Computed values

When a Ba-on-Y antisite in Ba2YAlSe5 (P-1) (in the growth that favours it most) is calculated with r2SCAN+rVV10 with HSE06 band edges, the formation energy at the VBM for charge state +1 is 0.91 eV, the formation energy at the VBM for charge state 0 is 1.29 eV and the formation energy at the VBM for charge state -1 is 1.96 eV.